Ti4CoNi (space group P4/mcc)
functional: r²SCAN
plasma frequency: 1.54 eV
rms Fermi velocity: 1.10 ×10⁵ m/s
resistivity times mean free path: 26.2 ×10⁻¹⁶ Ω m²
lowest plasma frequency: 1.53 eV
highest plasma frequency: 1.56 eV
resistivity times mean free path along best axis: 25.9 ×10⁻¹⁶ Ω m²

Sc3AgAl3Si2(11-20) slab (space group P-62m), outermost layer 2 Al, subsurface AgSi2
functional: r²SCAN
work function: 4.21 eV

Cu2SnSeS2 (space group Cmc21)
functional: r²SCAN
bulk modulus: 69 GPa

C11H6O4 (space group P-1)
functional: r2SCAN+rVV10 shifted to the HSE06 gap
refractive index at long wavelengths: 1.87
electronic permittivity: 3.50
refractive index at 589 nm: 1.95
birefringence at long wavelengths: 0.569
birefringence at 589 nm: 0.661
Abbe number: 14

ZrSn3O8 (space group P21212)
functional: r²SCAN
density: 6.60 g/cm³
cohesive energy: 5.48 eV/atom

CsDyRh4Ge4 (space group P4/mmm)
functional: r²SCAN
remark: 4f moments left out
net moment: 0.00 μB per atom

Rh5Cu2 (space group Immm)
functional: PBEsol+DMFT
largest lasting moment of a d shell in the paramagnet: 0.191 μB
largest instantaneous moment of a d shell: 1.307 μB
mass enhancement of the quasiparticles: 1.228

VMnAs2 (space group P-3m1)
functional: r²SCAN
remark: metallic, and in good metals electrons carry most of the heat
bulk over shear modulus: 1.57
longitudinal sound speed: 5.11 km/s
transverse sound speed: 3.00 km/s
mean sound speed: 3.32 km/s
Debye temperature: 387 K
minimum lattice thermal conductivity: 0.95 W/(m K)